crystal  symmetry  method  remark  result
VCrLiO3  C2, #5  PBE+U  -  cell volume V (24 atoms) 228.0 Å³
ScBaN3  Pm-3m, #221  r2SCAN+SOC  -  unit cell volume (Z = 1) 78.31 Å³
NbRuO4  Cmmm, #65  GGA-PBEsol  -  unit cell volume 132.5 Å³; number of atoms in the cell 12
PtNa2Se2  Cmc21, #36  GGA-PBEsol  -  volume of the unit cell (Z = 4) 445.7 Å³
AuSn  P21/m  SevenNet-l3i5 (machine-learned potential)  doubtful: it relaxed to a cell whose proportions differ from the given one's by over 8%  volume of the unit cell 92.57 Å³; number of formula units Z 2
Fe3O8  R-3m, #166  HSE  -  unit cell volume (hexagonal axes, 33 atoms) 356.7 Å³; volume per atom 10.81 Å³
C16H28N2O5  P1, #1  r2SCAN+rVV10  -  unit cell volume 419.2 Å³; number of formula units Z 1
WSiC2  R3m, #160  PET-OMat-S (machine-learned potential)  -  volume of the unit cell (hexagonal axes, Z = 3) 140.5 Å³; volume per atom 11.71 Å³